Simulation summary

Q: What does r²SCAN+rVV10 give for Pm-3m TmIn3(111) on P-3m1 ZrSe2(0001)?
A: The shortest distance across is 2.92 Å and the interface dipole is -1.15 eV.

Q: What does r2SCAN give for B6NbSc2 [P6/mmm] (+5.4% shear, axes [11-20] and [1-100])?
A: The density of states within about 0.2 eV of the Fermi level is 0.177 states/eV per atom, the energy relative to the unstrained cell is 23.32 meV/atom and the shear stress is 14.40 GPa.

Q: What does PBEsol give for Be2CdZn2Se5 [R3m]?
A: The computed band gap is 1.37 eV.

Task: estimate the r2SCAN result for C3SV4 [P63/mmc].
Answer: states at the Fermi level 0.37 per eV per atom

Q: What does r2SCAN give for Cr2P2Sr [I4/mmm]?
A: The mean on site force constant (Sr) is 59 N/m, the mean on site force constant (Cr) is 160 N/m and the mean on site force constant (P) is 143 N/m.

Q: What does r2SCAN give for MnPd6Zn5 [Cmmm]?
A: The plasma frequency is 5.06 eV, the rms Fermi velocity is 8.29 ×10⁵ m/s, the resistivity times mean free path is 16.8 ×10⁻¹⁶ Ω m², the lowest plasma frequency is 3.30 eV, the highest plasma frequency is 6.42 eV and the resistivity times mean free path along best axis is 11.0 ×10⁻¹⁶ Ω m².

Task: estimate the r²SCAN+rVV10 result for AcBr6CdK [P-31c].
Answer: energy above hull 93 meV/atom, cohesive energy 3.44 eV/atom, density 4.30 g/cm³ and formation energy with spin-orbit coupling -1.769 eV/atom

Q: What does r²SCAN + SOC give for S3Sr [P-421m]?
A: The undoped carriers of each sign (900 K) is 3.7e+15 per cm³.

Task: estimate the BEEF-vdW result for the (100) surface plane of Ag2CuSe4Sn [I-42m] (8.5 Å thick).
Answer: density of states within about 0.2 eV of the Fermi level 0.496 states/eV per atom

Experiment gives BH4LiO4 (Pbca) a density of 1.825 g/cm³ (orthorhombic).
Q: What does r2SCAN give for BH4LiO4 [Pbca]?
A: The shear modulus is 25.6 GPa, the Young's modulus is 63.6 GPa, the Poisson ratio is 0.24, the density is 1.87 g/cm³, the hydrostatic bulk modulus is 40.5 GPa and the universal anisotropy index is 0.45.

Q: What does r²SCAN+rVV10 with HSE06 band edges give for Sn(Bi) in orthorhombic BiSbSe3 [Pnma] (in the growth environment that most promotes this defect) (remark: further charges may be stable)?
A: The formation energy with Fermi level at valence band top (charge +1) is 0.07 eV, the formation energy with Fermi level at valence band top (charge 0) is 0.56 eV and the formation energy with Fermi level at valence band top (charge -1) is 1.05 eV.

Q: What does r²SCAN+D3(BJ) give for C24H12Br6 [P-1] (remark: doubtful: the cell isn't fully relaxed)?
A: The volume is 13.8 Å³ per atom.

Task: estimate the r²SCAN+rVV10 result for the (001) surface plane of C7H12Li2O11S [P-1] (2 H termination above half a layer of H and 2 O).
Answer: tensile surface stress averaged over directions 0.3 N/m

Q: What does r2SCAN give for LaYSb2O8 [I-4]?
A: The electron Frohlich coupling is 2.21, the electron polaron binding is 120 meV, the electron polaron mass is 0.70 m_e and the mean longitudinal polar phonon is 53 meV.

Task: estimate the r2SCAN result for Au4InY2Zn [P4/mmm].
Answer: colour CIELAB (L*) 89, colour CIELAB (a*) -3, colour CIELAB (b*) 19 and colour CIELAB (C*) 20

Task: estimate the r²SCAN+U result for Cs2Fe(SO4)2·6H2O [P21/c].
Answer: electron density of states mass 12 m_e, effective density of conduction states at 300 K 1.1e+21 per cm³, distance to the next conduction band of its spin 0.00 eV, distance to the conduction bottom of the other spin 0.09 eV, hole density of states mass 21 m_e and effective density of valence states at 300 K 2.5e+21 per cm³